Formula & Symmetry & Case & Functional & Remark & Result & lab value \\
\hline
δ-GeS2 & - & substitutional antimony impurity at the germanium site (Sb_Ge), in the growth that favours it most & r2SCAN+rVV10 with HSE06 band edges & - & formation energy in the +1 charge state with the Fermi level at the valence band maximum -0.27 eV; formation energy in the 0 charge state with the Fermi level at the valence band maximum 1.44 eV; formation energy in the -1 charge state with the Fermi level at the valence band maximum 3.43 eV & - \\
AsGaIn4P4 & Imm2, orthorhombic & - & PBEsol & without LO-TO splitting & ω_max(Γ) 336 cm⁻¹ & - \\
Ac2HfMgO6 & P21/c, monoclinic & - & r2SCAN & - & volume per atom 13.7 A^3/atom & - \\
La10O3Sn4 & I4/mmm, tetragonal & - & r2SCAN & - & energy below which phonons contribute half of the electrical resistivity at 77 K 9.2 meV & - \\
CsCl-type TmAu & Pm-3m & - & revPBE & - & heat of formation -0.89 eV per atom & - \\
monoclinic Cu6Sn5(001)/cubic La2Hf2O7(110) & - & - & r2SCAN+rVV10 & - & minimum interfacial distance 1.98 angstrom & - \\
BaCa2MnSe4 & Cmcm, orthorhombic & - & r2SCAN+rVV10 & - & avg. Bader vol. (Ba) 27.8 Å³; avg. Bader vol. (Ca) 13.9 Å³; avg. Bader vol. (Mn) 14.0 Å³; avg. Bader vol. (Se) 37.4 Å³ & - \\
Cu2Ir2Ni & C2/m, monoclinic & - & r2SCAN & without LO-TO splitting & ω_max(Γ) 276 cm⁻¹ & - \\
cuprite Cu2O & - & - & r2SCAN & - & average Bader charge of Cu 0.57 e; average Bader charge of O -1.14 e & - \\
Sc3RhGa3 & C2/m & - & r2SCAN & - & bulk modulus 95 GPa & - \\
CuNaSe4U & P21/m, monoclinic & - & r2SCAN & - & N(EF) with SOC 0.19 per eV per atom & - \\
CN5Ti5V & P3m1, trigonal & - & HSE03 & - & near-Fermi-level density of states (DOS, window half-width ≈ 0.4 eV) 0.343 states/eV per atom & - \\
Mg14ZnMnO16 & Pmmm & - & r2SCAN+U & - & rms displacement of Mn along the a axis at 298 K 0.059 angstrom; RMS atomic displacement (Mn, b axis, 298 K) 0.062 angstrom; rms displacement of Mn along c at 298 K 0.064 angstrom; rms displacement of O along the a axis at 298 K 0.064 angstrom; RMS atomic displacement (O, b axis, 298 K) 0.064 angstrom; rms displacement of O along c at 298 K 0.064 angstrom & - \\
Ag2GaSbSe4 & I-4, tetragonal & - & r2SCAN+rVV10 & - & theoretical direct gap Eg^dir 1.34 eV; theoretical electronic band gap Eg with SOC included 0.91 eV & - \\
LaSbS3 & P21/c & - & r2SCAN+rVV10 & - & bulk modulus 30 GPa & - \\
CdIn2O4 & P-42m, tetragonal & - & PBEsol & - & lowest optical-branch frequency at the BZ center (negative for an imaginary mode) 72.39 cm⁻¹ & - \\
AgBiMo2O8 & I-4, tetragonal & - & r2SCAN & - & mean on-site force constant Φii of Ag 53 N/m; mean on-site force constant Φii of Bi 111 N/m; mean on-site force constant Φii of Mo 855 N/m; mean on-site force constant Φii of O 222 N/m & - \\
(010) O11P2Te3 surface & P21/c, monoclinic & - & r2SCAN & - & γ_surf 0.59 J/m^2 & - \\
As4CuPdSr2 & Amm2, orthorhombic & - & r2SCAN & - & stiffness matrix element C11 119 GPa; stiffness matrix element C12 49.3 GPa; stiffness matrix element C13 53.4 GPa; stiffness matrix element C22 102 GPa; stiffness matrix element C23 52.8 GPa; stiffness matrix element C33 126 GPa & - \\
hexagonal GaTe & - & substitutional iodine impurity at the tellurium site (I_Te), in the growth that favours it most & r2SCAN+rVV10 with HSE06 band edges & further charges may be stable & formation energy in the +1 charge state with the Fermi level at the valence band maximum 0.74 eV; formation energy in the 0 charge state with the Fermi level at the valence band maximum 1.52 eV; formation energy in the -1 charge state with the Fermi level at the valence band maximum 2.12 eV & - \\
AsFHg2O4 & C2/c, monoclinic & interstitial oxygen (O_i) & HSE06 & - & charge-state transition level (+1/0) referenced to the VBM 0.98 eV; charge-state transition level (+1/0) under the CBM 1.23 eV; charge-state transition level (0/-2) referenced to the VBM 2.02 eV; charge-state transition level (0/-2) under the CBM 0.18 eV & - \\
melt-quenched amorphous Al2HfO5 & - & substitutional barium impurity at the aluminum site (Ba_Al), mean over sites & HSE06 & this method missed its lab check; a learned potential made the glass; only 1 of 6 sites gave a value & vertical defect level above Ev, charge state -1 to 0 -0.01 eV; -1 → 0 charge transition level below the conduction band bottom, atoms fixed in the relaxed structure of charge state -1 5.54 eV & - \\
anglesite (O4PbS) & Pnma, orthorhombic & - & HSE06+D3 & D3 may have made this false & heat of formation -1.55 eV per atom & formation enthalpy -919.94 kJ/mol (anglesite, 298 K) \\
Cu6S8WZr & F-43m, cubic & - & r2SCAN & - & square root of the per-axis mean-square displacement (MSD) of Cu at 298 K 0.126 angstrom; square root of the per-axis mean-square displacement (MSD) of Zr at 298 K 0.079 angstrom; square root of the per-axis mean-square displacement (MSD) of W at 298 K 0.077 angstrom; square root of the per-axis mean-square displacement (MSD) of S at 298 K 0.100 angstrom & - \\
As2InN2Sb3 & P3m1, trigonal & - & HSE12 & doubtful: it relaxed to a cell whose proportions differ from the given one's by over 8% & volume per atom 28.4 A^3/atom & - \\
Ca3Ga4Mg4 & Immm, orthorhombic & - & r2SCAN & - & a-axis plasma energy 4.2 eV; ħω_p,b 4.0 eV; ωp (E ∥ c) 3.5 eV & - \\
Ga3O14SbSi2Sr3 & P321, trigonal & at 300 K & r2SCAN & - & percentage ratio of third-order to harmonic forces under classical thermal sampling 15; percent 4-phonon contribution to τ⁻¹ of heat-carrying phonons 16; coherence contribution to lattice thermal conductivity in percent 24 & - \\
MoO5S & P-1, triclinic & - & r2SCAN+U & - & magnetic moment per atom 0.00 Bohr magnetons per atom & - \\
FrO8P2Ta & C2/m, monoclinic & - & r2SCAN & - & francium electric field gradient (Vzz) 8.86 ×10²¹ V/m²; ηQ(Fr) 0.30; tantalum electric field gradient (Vzz) 6.20 ×10²¹ V/m²; ηQ(Ta) 0.67; modulus of the tantalum nuclear quadrupole coupling e²Qq/h 475 MHz; highest ν_NQR(Ta) 96.9 MHz & - \\
Ag2O4SiZn & Pc, monoclinic & copper interstitial defect (Cu_i) & r2SCAN, against HSE06's band edges & - & ionisation energy of the defect's deepest level with respect to the closer band edge 0.64 eV & - \\
CdMg5S5Se & P3m1 & - & HSE06 & - & me* 0.27 m₀ & - \\
Cl8Pb2TlY & P2/m, monoclinic & - & HSE06 & - & theoretical direct gap Eg^dir 4.40 eV; theoretical electronic band gap Eg with SOC included 3.46 eV; theoretical lowest direct bandgap including spin-orbit interaction 3.86 eV & - \\